## potassium copper manganese sulfide (KCu3MnS4) in P-43m
LDA results
remark: another spin order may be lower
total spin moment per formula unit: 3.00 μB

## barium niobium oxide (BaNb4O10) in P1
r²SCAN results
magnetic moment per formula unit: 0.00 μB

## Zr2Mg2Tb3Na2B8 in P-3m1
r²SCAN results
remark: 4f moments left out
magnetic moment per formula unit: 0.00 μB

## vanadium molybdenum oxide (VMoO5) in P4/n
r2SCAN+D3(BJ)-ATM results
remark: other calculations of this phase find no net moment
total magnetic moment: 1.00 μB per formula unit

## yttrium telluride (Y2Te3) in Cmcm
r²SCAN results
magnetic moment per formula unit: 0.00 μB

## Eu2InAl3 intermetallic in R-3m
PBEsol results
remark: another spin order may be lower
total magnetic moment per formula unit: 13.95 μB

## tantalum iron bismuth antimonide (Ta3Fe3BiSb2) in P3m1
r²SCAN results
net magnetic moment: 0.00 μB per formula unit

## chromium silver sulfide (CrAg3S4) in Fmm2
HSE06 results
remark: another spin order may be lower
total spin moment: 1.00 μB per formula unit

## lanthanum chromium carbide (LaCrC2) in Amm2
rSCAN results
remark: other calculations of this phase find no net moment
total magnetic moment per formula unit: 1.73 μB

## rubidium sodium iron bromide (RbNaFe2Br8) in C2/m
r2SCAN+U+rVV10 results
total magnetic moment: 0.00 μB/formula unit

## MgH2SO4F2 in P2_1/m
r2SCAN+rVV10 results
total magnetic moment per formula unit: 0.00 μB

## EuYbPCl in P-3m1
r²SCAN results
remark: the magnetic order is undecided
magnetic moment per formula unit: 6.99 μB

## rock-salt NpP
WC results
net magnetic moment: 3.60 μB per formula unit

## Ti3Si5Sb in Pmmn
r²SCAN results
magnetic moment: 0.00 μB/formula unit

## Cu2Ta2Nb2O11 in C2/c
r2SCAN+U results
total spin moment: 0.00 μB/formula unit

## strontium iron molybdenum oxide (Sr3FeMoO7) in I4mm
r²SCAN results
magnetic moment: 0.5 μB/formula unit

## Tl2PaSb2S6 in C2/m
r2SCAN+rVV10 results
total spin moment: 1.00 μB per formula unit

## Al2CaO4-II
PBEsol results
total magnetic moment: 0.00 μB/formula unit

## cesium iron titanium fluoride (CsFeTiF6) in Imma
PBE+U results
remark: another spin order may be lower
magnetic moment: 5.00 μB/formula unit

## cesium barium chloride (Cs2BaCl4) in I-42d
PBE results
magnetic moment: 0.00 μB per formula unit

## LaPdNi4 intermetallic in Cmmm
rev-vdW-DF2 results
magnetic moment per formula unit: 1.04 μB

## UPAs in P4/nmm
PBEsol results
remark: other calculations of this phase find no net moment
total spin moment: 1.31 μB per formula unit

## LuCuO2 in P63/mmc
r²SCAN results
magnetic moment: 0.00 μB/formula unit

## thallium bismuth antimonide (Tl4Bi3Sb) in P-43m
r2SCAN+rVV10 results
total spin moment: 0.00 μB/formula unit